Simulation summary

BaO$_{9}$V$_{4}$ (P2/c) by r2SCAN+U → C46 -25.2 GPa
S$_{2}$Se$_{2}$SnTi (Cm), -2.4% [010] uniaxial strain, lateral dimensions fixed by HSE06+D3(BJ) → calculated band gap 0.00 eV
NiS(11$\bar{2}$0) (R3m) on Cu(111) (Fm$\bar{3}$m) by r2SCAN+rVV10 → interface separation energy 2.08 J/m2, shortest interfacial contact distance 2.29 angstrom
ZrAgPdAu (Pmmm), on the lattice of ZrRhPdAu by HSE06 → calculated band gap 0.00 eV
Rb2TeO3 (P321), +0.75% biaxial strain in the (0001) plane by r2SCAN → lowest zone-center optical phonon frequency (negative if imaginary) 59.62 1/cm
amorphous 43.1CaO–19.8Al$_{2}$O$_{3}$–37.1SiO$_{2}$ (mol%) by r2SCAN+rVV10 (remark: a learned potential made the glass) → density (d) 2.823 g/cc, Young's modulus E 79.833 GPa, average cation coordination 4.828, avg. bond length 2.028 angstrom, formation energy relative to the pure elements -3.223 eV atom⁻¹
V5RuSi2 (P-4m2) by r2SCAN (remark: metallic, and in good metals electrons carry most of the heat) → electronic thermal conductivity from the Wiedemann–Franz law at room temperature 15 W/m-K, K/μ 1.65, longitudinal wave velocity 7.85 km s⁻¹, speed of sound (transverse waves) 4.55 km s⁻¹, Debye sound velocity v$_{D}$ 5.05 km s⁻¹, T$_{D}$ 644 K, theoretical minimum κ$_{L}$ 1.7 W/m-K
Co3Mo2Al (P4/mmm) by HSE06 → formation energy per atom 0.18 eV atom⁻¹
K2InBiCl6 (R3) by MACE-MPA-0 (machine-learned potential) → average volume per atom 36.1 A^3/atom
As$_{2}$GaLiO$_{7}$ (C2) by HSE06 → calculated direct band gap 5.13 eV, calculated band gap including spin-orbit coupling 5.03 eV
hexagonal perovskite Ba$_{5}$O$_{15}$Ta$_{4}$, Ta$_\text{i}$ defect by r2SCAN with HSE06 band edges (remark: further charges may be stable) → emission FWHM at room temperature for hole capture in charge state +3 0.65 eV
AuPdSe$_{2}$ (R$\bar{3}$m) by r2SCAN → interband contribution to ε$_{2}$ at 0.5 eV 27, interband contribution to ε$_{2}$ at 0.75 eV 8.6, interband contribution to ε$_{2}$ at 1 eV 3.7, interband contribution to ε$_{2}$ at 1.25 eV 8.6, interband contribution to ε$_{2}$ at 1.5 eV 11, interband contribution to ε$_{2}$ at 2 eV 15